DFT results

- Mg3AgAu2 (P-3m1, #164): r²SCAN real part of the dielectric function at 633 nm -27, imaginary dielectric function ε2(633 nm) 19
- CaCdSn (P-62m): HSE06 + spin-orbit coupling Seebeck coefficient S (undoped, DOS scattering, 300 K) 51 uV/K, Seebeck coefficient S (undoped, DOS scattering, 600 K) 30 uV/K, Seebeck coefficient S (undoped, DOS scattering, 900 K) 15 uV/K
- HgCd3Se4 (R3m, #160): r²SCAN V/N 29 Å³/atom
- vanadium arsenide (VAs) (Cmcm, #63): r²SCAN C11 174 GPa, C12 51.8 GPa, C13 90.3 GPa, C22 141 GPa, C23 90.4 GPa, C33 248 GPa
- Rb2BiNpSe4 (P2/m, #10): r2SCAN+rVV10 electron mass parallel to the b-axis 0.18 m_0, me* at 17° from [101] 0.62 m_0, me* at 10° from [10−1] 1.2 m_0
- cesium iodate (CsIO3) (Pmn2_1, #31): r²SCAN C11 46.4 GPa, C12 17.4 GPa, C13 9.7 GPa, C22 38.4 GPa, C23 13.9 GPa, C33 41.4 GPa
- Zr2GeSi (P2_1/m, #11): r²SCAN interband contribution to ε2 at 0.5 eV 67, interband contribution to ε2 at 0.75 eV 51, interband contribution to ε2 at 1 eV 36, interband contribution to ε2 at 1.25 eV 30, interband contribution to ε2 at 1.5 eV 27, interband contribution to ε2 at 2 eV 18
- CaLaAg4 (F-43m, #216): r²SCAN average Bader volume per Ca atom 15.0 Å3, average Bader volume per La atom 25.1 Å3, average Bader volume per Ag atom 24.1 Å3
- LaYTe3 (Cmcm, #63): r2SCAN+rVV10 theoretical Eg 0.3 eV
- C13H11BF2N2O (P-1, #2): r2SCAN+rVV10 electric field gradient Vzz at B -0.41 ×10²¹ V/m², quadrupole asymmetry parameter for boron 0.73, size of the B NMR quadrupolar coupling CQ 0.406 MHz, frequency of the uppermost B NQR line 0.220 MHz, electric field gradient Vzz at O 12.8 ×10²¹ V/m², quadrupole asymmetry parameter for oxygen 0.11
- amorphous Ge36In5Se59: r2SCAN+rVV10 (remark: a learned potential made the glass) optical dielectric constant 8.24, total static dielectric constant 15.5
- Ba9Mn7O20 (C2/c, #15): r²SCAN rigidity modulus 49 GPa, Young's modulus 126 GPa
- PdPtSn (P6_3/mmc, #194): r²SCAN 400–700 nm absorption cross section per volume of a sphere in water in the small-particle limit 21 μm²/μm³, 700–1350 nm absorption cross section per volume of a sphere in water in the small-particle limit 5.7 μm²/μm³
- Ba6Sb3P (P21/c): r2SCAN+rVV10 distance to the convex hull 57 meV/atom, crystal binding energy relative to isolated atoms 3.76 eV per atom, density 4.51 g/cm^3, formation energy with SOC -1.235 eV per atom
- Cd4ZnSTe4 (Imm2, #44): HSE (remark: doubtful: it includes the strain energy of another functional's geometry) formation energy per atom -0.6 eV per atom
- Sr2CdSb2 (Cmc2_1, #36), +1% [001] uniaxial strain, lateral dimensions fixed: r²SCAN lowest zone-center optical phonon frequency (negative if imaginary) 51.74 cm-1
- AgSnAsTe3 (P2_1/m, #11), p-type carriers: r2SCAN + spin-orbit coupling (remark: The undoped crystal's own electrons and holes change the coefficient by 10 μV/K or more up to 10¹⁹ per cm³ at 600 K and up to 10²⁰ at 900 K, and the second set's often at heavier doping and lower temperature too. Those values, of which some even have their sign reversed, hang on the gap, and on giving electrons and holes the same relaxation time. r2SCAN usually makes a gap too narrow. HSE06 gives these bands a gap of 0.54 eV) Seebeck coefficient at 600 K and a carrier concentration of 1e+18 cm⁻³ -53 uV/K, Seebeck coefficient at 600 K and a carrier concentration of 1e+19 cm⁻³ 258 uV/K, Seebeck coefficient at 600 K and a carrier concentration of 1e+20 cm⁻³ 242 uV/K, Seebeck coefficient at 600 K and a carrier concentration of 1e+21 cm⁻³ 72 uV/K
- HfV2O6 (Pbcn): r2SCANh theoretical minimum direct band gap 1.46 eV, density 6.87 g/cm^3, signed distance to the hull of all other phases (positive above) 14 meV/atom
- HfWCSi (R3m): SOGGA11 D(E) averaged from about 0.2 eV below to about 0.2 eV above EF 0.251 states/eV per atom, average Fermi velocity 3.410 10⁵ m/s
- La12CuIn3 (P4/mmm, #123): r²SCAN number of 5s electrons per indium atom in filled states 1.2, occupied In 5s band centre relative to EF -5.14 eV, number of 5p electrons per indium atom in filled states 2.1, occupied In 5p band centre relative to EF -1.17 eV
- amorphous 54.2Bi2O3-32.7Nb2O5-13.1TiO2 (mol%): r2SCAN+rVV10 (remark: a learned potential made the glass) optical dielectric constant 5.11, total static dielectric constant 33.4
- CuCoF6 (C2/m): r2SCAN+U+rVV10 bulk modulus divided by modulus of rigidity 1.58, longitudinal sound velocity 5.07 km/s, transverse sound velocity 2.97 km/s, average elastic wave velocity vm 3.29 km/s, Debye temp. 438 K, κL,min 1.2 W/(m K)
- germanium phosphide (GeP) (R3m, #160), two-dimensional crystal, thickness 1 layer: rVV10 cleavage energy 0.4 J m⁻²
- VInSbF6 (P3, #143), +1% (0001) biaxial strain: r2SCAN+rVV10 lowest zone-center optical phonon frequency (negative if imaginary) 75.65 cm-1
- K2Li14Zr3O14 (Immm, #71): r²SCAN main Raman peak position 123 cm-1, percentage contribution of the strongest mode to the total integrated Raman intensity 9, scattering efficiency of the most intense Raman band 13 ×10⁻⁹ per cm per sr, Raman scattering efficiency integrated over the whole spectrum 140 ×10⁻⁹ per cm per sr, mean ε∞ 3.12
- YTaRu2 (P4/mmm, #123): r²SCAN interband contribution to ε2 at 3 eV 18, interband contribution to ε2 at 5 eV 12
- cubic PbS(110)/monoclinic Al2Ge2O7(11-1) heterojunction: r2SCAN+rVV10 with HSE06 band edges barrier height for holes going from PbS to Al2Ge2O7 3.75 eV, barrier height for electrons going from Al2Ge2O7 to PbS -1.46 eV
- KNa2UBr6 (R3): r2SCAN+U ΔE to next VB (same spin) 0.00 eV, energy offset to the valence-band maximum of the other spin channel 2.44 eV
- FeZrTe (F-43m, #216): r2SCAN+rVV10 density 8.29 g/cm^3, signed distance to the hull of all other phases (positive above) 246 meV/atom, crystal binding energy relative to isolated atoms 4.94 eV per atom
- amorphous Si39Ge25S36: r2SCAN+rVV10 (remark: a learned potential made the glass; this method failed its lab check; its conductivities tend to be low) κAF at 300 K 0.320 W/(m K), coefficient of thermal diffusivity at 300 K 0.205 mm²/s
- Ba2BiCu2S5 (C2/m, #12): r²SCAN C11 79.2 GPa, C12 46.3 GPa, C13 42.2 GPa, C22 110 GPa, C23 29.2 GPa, C33 79.1 GPa
- ScSnTaO6 (P42nm): r²SCAN electron Fröhlich parameter αe 2.44, Eb (electron polaron) 208 meV, m*_pol (electron) 1.8 m_0, Frohlich coupling strength for holes 3.11, E_bind of the hole polaron 269 meV, polaron-renormalized hole effective mass 3.6 m_0